First-principles data

CdI2-type S2Si by PET-OMat-S+D3(BJ) (machine-learned potential) → volume of the unit cell (Z = 1) 53.86 Å³, volume per atom 17.95 Å³
wolframite-type GaNbO4 by SevenNet-l3i5 (machine-learned potential) → volume of the unit cell (12 atoms) 133.1 Å³
B2NaNbO6 in R-3 by r²SCAN → volume of the unit cell (hexagonal axes) 328.1 Å³, number of atoms in the cell 30, volume per atom 10.94 Å³
Ba2Cu2PaSe5 in C2/m by r2SCAN+rVV10 → volume of the unit cell 519.8 Å³, number of formula units Z 2
NiSe5Te in P1 by r2SCAN+rVV10 → volume of the unit cell (Z = 10) 1751 Å³, volume per atom 25.02 Å³
Ga2LaMgZn2 in P-3m1 by r²SCAN → volume of the unit cell (Z = 1) 119.5 Å³
HfZrNb2O8 in Amm2 by MACE-MPA-0 (machine-learned potential) → volume of the unit cell 268.4 Å³, number of formula units Z 2, volume per atom 11.18 Å³
CuO8SrW2 in P-1 by r²SCAN → volume of the unit cell (12 atoms) 163.1 Å³
GeSc2Te4 in I-4m2 by PET-MAD-S 1.6 (machine-learned potential) → volume of the unit cell (14 atoms) 413.4 Å³
InGa3Al8As12 in Cm by PET-OMAD-S (machine-learned potential) → volume of the unit cell (Z = 2) 1117 Å³
Br2SiY2 in P-3m1 by r2SCAN+D4 → volume of the unit cell 145.2 Å³, number of atoms in the cell 5
Ag4PdSn in C2/m by HSE → volume of the unit cell (Z = 2) 214.6 Å³
GeSiTe3 in P2_1/c by r²SCAN → volume of the unit cell (Z = 4) 728.0 Å³
IrLuSc in Pnma by r²SCAN → volume of the unit cell 252.4 Å³, number of formula units Z 4
Bi2Cs2LiY in P4_2/nmc by r2SCAN+rVV10 → volume of the unit cell (12 atoms) 476.6 Å³
Sc4RuAg3 in P4/mmm by MS0 → volume of the unit cell 151.7 Å³, number of atoms in the cell 8
Ba2NaO6Re in Fm-3m by GGA-PBE → volume of the unit cell 592.2 Å³, number of atoms in the cell 40, volume per atom 14.80 Å³
InO in P4_12_12 by GGA-PBEsol → volume of the unit cell 349.6 Å³, number of atoms in the cell 16
WRuP in Pnma by GGA-PBE → volume of the unit cell (Z = 4) 164.0 Å³, volume per atom 13.67 Å³
Cu2MoO5 in I41/a by r2SCANh → volume of the unit cell (Z = 4) 373.8 Å³
S2SnTa in P6_3/mmc by GGA-PBE → volume of the unit cell (Z = 2) 171.3 Å³
CoCuIn2Se5 in P-1 by r2SCAN+rVV10 → volume of the unit cell 841.3 Å³, number of atoms in the cell 36, volume per atom 23.37 Å³
CuMnO4V in Cmcm by r2SCAN+U+rVV10 → volume of the unit cell (Z = 4) 321.7 Å³, volume per atom 11.49 Å³
N6Ta5 in P6_322 by r²SCAN → volume of the unit cell 241.8 Å³, number of atoms in the cell 22, volume per atom 10.99 Å³
orthorhombic Ga2Se3 in Imm2 by r2SCAN+rVV10 → volume of the unit cell 246.3 Å³, number of atoms in the cell 10, volume per atom 24.63 Å³
ORa2Se in P4/nmm by r²SCAN → volume of the unit cell 259.6 Å³, number of atoms in the cell 8
thenardite-type Cd2O4Si by PBE+D3 → volume of the unit cell (56 atoms) 710.6 Å³
FeIrV6 in Pm-3 by HSE → volume of the unit cell 101.4 Å³, number of formula units Z 1
ScZn3 in P6_3/mmc by r²SCAN → volume of the unit cell (8 atoms) 128.6 Å³, volume per atom 16.07 Å³
As2NbSi2Ta in P4mm by r²SCAN → volume of the unit cell 96.84 Å³, number of formula units Z 1
Cs2Li2SSe in P-1 by PET-MAD-S 1.6 (machine-learned potential) → volume of the unit cell 445.4 Å³, number of formula units Z 2
CaAlSiN3 in Cc by r2SCAN+rVV10 → volume of the unit cell 279.1 Å³, number of formula units Z 4, volume per atom 11.63 Å³